At the r2SCAN+rVV10 with HSE06 band edges level, a Cl substitutional on O (Cl_O) in C6H4N4O3Zn (space group P21/c, #14) (site 4e at 0.29 0.55 0.7) shows a ZPL energy for electron capture by the 0 charge state of 2.45 eV, an E_rel (e⁻ capture at q = 0) of 1.67 eV, an avg. phonon energy (e⁻ capture at q = 0) of 43 meV, a classical barrier for electron capture by multiphonon emission at a center of charge 0 of 0.09 eV, a PL peak position for radiative electron capture by the 0 charge state of 0.79 eV and an emission linewidth at room temperature for electron capture by the 0 charge state of 0.76 eV.
At the DFT (r2SCAN) level, Co3Ir5 (space group Cmmm, #65) shows a bulk modulus K of 281 GPa.
According to DFT (r2SCAN), SrRhPdGe2 (space group I-4m2) (remark: elastically unstable) has a stiffness matrix element C11 of 144 GPa, a stiffness matrix element C12 of 42.1 GPa, a stiffness matrix element C13 of 65.9 GPa, a stiffness matrix element C33 of 109 GPa, a stiffness matrix element C44 of 54.1 GPa and a stiffness matrix element C66 of -0.7 GPa.
According to DFT (r2SCAN), pyrite-type MgSe2 (space group Pa-3) has a pressure dependence ∂νi/∂P of the highest-frequency vibration of 2.5 cm-1/GPa, a mode Grüneisen parameter γ of the highest optical phonon of 0.50, a smallest Gruneisen parameter of phonon modes at 50 cm-1 and above of 0.2 and a B0 of 55 GPa.